## Ge2HfO8Pb (C2/m, no. 12)
PBEsol results
remark: without LO-TO splitting
highest phonon wavenumber at q = 0 (without LO–TO splitting): 769 1/cm

## RuTi4 (I4/m, no. 87)
r2SCAN results
remark: without LO-TO splitting
highest phonon wavenumber at q = 0 (without LO–TO splitting): 293 1/cm

## B6BaNi12 (R-3m, no. 166)
r2SCAN results
remark: without LO-TO splitting
highest phonon wavenumber at q = 0 (without LO–TO splitting): 608 1/cm

## Cd3Mg3S5Te (P3m1, no. 156)
r2SCAN results
remark: without LO-TO splitting
highest phonon wavenumber at q = 0 (without LO–TO splitting): 384 1/cm

## Au2BaSnTe4 (I222, no. 23)
PET-OMat-S (machine-learned potential) results
remark: without LO-TO splitting
highest phonon wavenumber at q = 0 (without LO–TO splitting): 177 1/cm

## MgAgP (P4/nmm)
LDA results
remark: without LO-TO splitting
highest phonon wavenumber at q = 0 (without LO–TO splitting): 340 1/cm

## Ag3Pt (Pm-3m, no. 221), +3% [111] uniaxial strain
PET-OMAD-S (machine-learned potential) results
remark: without LO-TO splitting
highest phonon wavenumber at q = 0 (without LO–TO splitting): 186 1/cm

## Heusler TaRu2Al (Fm-3m)
BEEF-vdW results
remark: without LO-TO splitting
highest phonon wavenumber at q = 0 (without LO–TO splitting): 296 1/cm

## Mg4SSe3 (Pm-3m)
PBEsol results
remark: without LO-TO splitting
highest phonon wavenumber at q = 0 (without LO–TO splitting): 243 1/cm

## InN6Y5 (P2/m, no. 10)
PBEsol results
remark: without LO-TO splitting
highest phonon wavenumber at q = 0 (without LO–TO splitting): 565 1/cm

## α-molybdic anhydride
optB86b-vdW results
remark: without LO-TO splitting
highest phonon wavenumber at q = 0 (without LO–TO splitting): 1019 1/cm
observed: highest zone-centre phonon = 1004 cm⁻¹ (298 K, b_u Mo-O stretch, infrared)

## Co3Ru (R-3m, no. 166)
SevenNet-l3i5 (machine-learned potential) results
remark: without LO-TO splitting
highest phonon wavenumber at q = 0 (without LO–TO splitting): 278 1/cm